Computed values

crystal, space group, case, method, remark, result
monoclinic Hg₂Ge₂AsP₃, C2, -, r2SCAN meta-GGA, -, shear modulus μ 37.7 GPa; Young's modulus 96.1 GPa; Poisson's ratio 0.27; density ρ 6.42 g/cm³; bulk modulus B 70.7 GPa; universal anisotropic index 0.64
orthorhombic Pt₅PdB₂, Immm, -, r2SCAN meta-GGA, -, Debye temperature from elastic constants 263.1 K
I41/a SrAu2O4(112) on P42/mnm MgF2(110), -, -, r2SCAN+rVV10 with HSE06 band edges, -, valence-band offset (SrAu₂O₄ minus MgF₂) 3.37 eV; conduction-band offset (SrAu₂O₄ minus MgF₂) -3.13 eV
orthorhombic Ni₅BaGe₂, Immm, -, r2SCAN meta-GGA, -, EFG V_zz (Ba) -9.18 ×10²¹ V/m²; Ba-site field-gradient asymmetry parameter 0.35; modulus of the barium nuclear quadrupole coupling e²Qq/h 52.4 MHz; highest pure quadrupole resonance frequency of barium 26.7 MHz; EFG V_zz (Ge) 3.81 ×10²¹ V/m²; Ge-site field-gradient asymmetry parameter 0.47
Ba2WN3, P-1, -, r2SCAN meta-GGA, -, convex hull distance ΔE_hull 1 meV atom⁻¹; cohesive energy of the solid 5.47 eV/atom; density ρ 7.02 g/cm³; formation energy E_f calculated with spin–orbit coupling (SOC) -1.056 eV/atom
film of Pm3̄m Ti₃InN(100) on P3̄m1 titanium diselenide (0001), -, -, r2SCAN+rVV10, -, work of separation per unit area 1.67 J/m^2; shortest film–substrate distance 2.54 Å; contact potential difference Φ(Ti₃InN) − Φ(TiSe₂) -1.77 eV
monoclinic ZnRh₅, C2/m, -, r2SCAN meta-GGA, -, shear modulus μ 117 GPa; Young's modulus 304 GPa; Poisson's ratio 0.30; density ρ 11.7 g/cm³; bulk modulus B 250 GPa; universal anisotropic index 0.38
zirconium silicon sulfide/molybdenum disulfide monolayer junction, -, -, r2SCAN+rVV10, -, unrelaxed work of separation W_sep 0.297 J/m^2; out-of-plane spacing between the 2D layer and the electrode 3.29 Å; contact work function 4.84 eV; vacuum level shift on adding the 2D layer 0.117 eV
orthorhombic Sc₂SrS₄, Cmcm, -, r2SCAN meta-GGA, -, shear modulus μ 41.7 GPa; Young's modulus 106 GPa; Poisson's ratio 0.27; density ρ 3.34 g/cm³; bulk modulus B 74.8 GPa; universal anisotropic index 0.23
rhombohedral Zn₁₂Cu₅Ca₂, R3̄m, -, r2SCAN meta-GGA, -, EFG V_zz (Ca) 0.11 ×10²¹ V/m²; Ca-site field-gradient asymmetry parameter 0.00; modulus of the calcium nuclear quadrupole coupling e²Qq/h 0.113 MHz; highest pure quadrupole resonance frequency of calcium 0.024 MHz
tetragonal beryllium monosulfide (BeS), P4₂/mnm, "(0 0 1) facet, BeS-terminated, with BeS beneath, from the bulk band edges", HSE06 hybrid DFT, -, CBM depth below vacuum 2.6 eV
monoclinic FeScC, C2/m, -, r2SCAN meta-GGA, -, scandium 3d density of states at the Fermi energy per eV per scandium atom 0.33; iron 3d density of states at the Fermi energy per eV per iron atom 0.58; carbon 2p density of states at the Fermi energy per eV per carbon atom 0.19
monoclinic CsAsOF₄, P2₁/c, -, r2SCAN meta-GGA, without LO-TO splitting, highest optical phonon frequency at Γ 760 1/cm
trigonal Ta₂CaSrBa₂O₉, P3̄m1, -, DFT (PBEsol), -, electron band mass 0.62 mₑ
CaSnSiO5, C2/c, -, r2SCAN meta-GGA, -, hole effective mass at 21° from the a axis 1.3 mₑ; hole eff. mass (21° from ab-plane normal) 4.5 mₑ; hole eff. mass (b direction) 22 mₑ
orthorhombic RuScSi, -, spin-orbit: if heavy, anisotropic Eliashberg theory in r2SCAN, -, "superconducting transition temperature from anisotropic Eliashberg theory in r2SCAN, including any correction for spin-orbit coupling 4.7 K"
trigonal MgLaCsBr₆, P3̄1c, -, r2SCAN+rVV10, -, EFG V_zz (Br) -8.29 ×10²¹ V/m²; Br-site field-gradient asymmetry parameter 0.76; modulus of the bromine nuclear quadrupole coupling e²Qq/h 61.8 MHz; highest pure quadrupole resonance frequency of bromine 33.8 MHz
trigonal CdAg₂Rb₃Cl₉, P3̄m1, -, r2SCAN+rVV10, -, mean atoms-in-molecules (AIM) charge on Rb 0.89 e; mean atoms-in-molecules (AIM) charge on Ag 0.84 e; mean atoms-in-molecules (AIM) charge on Cd 1.21 e; mean atoms-in-molecules (AIM) charge on Cl -0.62 e
monoclinic BiSb₇Te₁₂, C2/m, Bi-on-Te antisite defect, a hydrogen-like model (on r2SCAN+rVV10's band mass), a hydrogen-like estimate, "acceptor transition level of the defect above the valence band maximum (HSE06) 0.00 eV; distance of the deepest charge transition level from the closer band edge, calculated with HSE06 0.00 eV"
rhombohedral Ti₂MgCaO₆, R3, -, r2SCAN meta-GGA, -, convex hull distance ΔE_hull 33 meV atom⁻¹; cohesive energy of the solid 6.33 eV/atom; density ρ 3.84 g/cm³
tetragonal Ir₂CoTi, P4/mmm, -, r2SCAN meta-GGA, -, cell volume per atom 14 Å^3/atom
Sr2(AsO4)Br, Pbcm, -, r2SCAN meta-GGA, -, convex hull distance ΔE_hull 0.0 meV atom⁻¹; cohesive energy of the solid 4.94 eV/atom; density ρ 4.60 g/cm³
chromium(110) in contact with bixbyite-structured yttrium oxide (110), -, -, r2SCAN+rVV10, this method failed a lab check: a work of adhesion's change between two substrates, interface separation energy 1.39 J/m^2; work of adhesion (limited to the metal's work of cohesion) 1.39 J/m^2; θ_c 124 deg
triclinic MnC₁₂N₄H₈Se₂Cl₂, P1̄, -, r2SCAN+rVV10 and HSE06, -, strongest IR peak position 754 1/cm; intensity of the strongest IR band 313 km/mol; total IR intensity 2123 km/mol; highest LO frequency of the IR-active modes 3210 1/cm